{"formula": "Cu4PtO5", "sg": "P2/m", "xc": "r²SCAN+U", "ΔE_hull [meV atom⁻¹]": 19, "DOS at the Fermi level [per eV per atom]": 0.30, "bare Sommerfeld coefficient [mJ/(mol K²)]": 7.1, "theoretical density [g/cm3]": 7.81, "formation energy with SOC [eV/atom]": -0.765}
{"formula": "MnPd₄Sb", "sg": "C2/m, No. 12", "xc": "r2SCAN", "ΔE_hull [meV atom⁻¹]": 48, "E_coh per atom [eV/atom]": 4.12, "DOS at the Fermi level [per eV per atom]": 0.38, "bare Sommerfeld coefficient [mJ/(mol K²)]": 5.34, "theoretical density [g/cm3]": 10.5, "formation energy with SOC [eV/atom]": -0.420}